{"formula": "rhombohedral Pb4N2BrI", "sg": "R-3m", "xc": "r2SCAN", "volume of the conventional unit cell (hexagonal axes) [Å³]": 598.2, "number of formula units Z": 3}
{"formula": "cubic V4Mn3NdO12", "sg": "Im-3", "xc": "r2SCAN+U", "volume of the conventional unit cell (40 atoms) [Å³]": 416.0}
{"formula": "Pt10In2CS", "sg": "Pmmm", "xc": "SevenNet-l3i5 (machine-learned potential)", "volume of the conventional unit cell [Å³]": 221.2, "number of atoms in the cell": 14}
{"formula": "tetragonal Ru2NbTa5", "sg": "I4/mmm", "xc": "PET-OMAD-S (machine-learned potential)", "volume of the conventional unit cell (16 atoms) [Å³]": 263.9, "volume per atom [Å³]": 16.49}
{"formula": "tetragonal Zn4Au4Ge", "sg": "I4/mmm", "xc": "r2SCAN", "volume of the conventional unit cell [Å³]": 290.5, "number of atoms in the cell": 18}
{"formula": "La2Bi2O4I3Br", "sg": "I4mm", "xc": "r2SCAN+D3(BJ)", "volume of the conventional unit cell (24 atoms) [Å³]": 594.0, "volume per atom [Å³]": 24.75}
{"formula": "tetragonal Ga4In5Cs3", "sg": "I-4m2", "xc": "r2SCAN+rVV10", "volume of the conventional unit cell [Å³]": 731.8, "number of formula units Z": 2}
{"formula": "Sn2Ge2Se3Te", "sg": "Pm", "xc": "rev-vdW-DF2", "volume of the conventional unit cell [Å³]": 216.0, "number of formula units Z": 1, "volume per atom [Å³]": 27.00}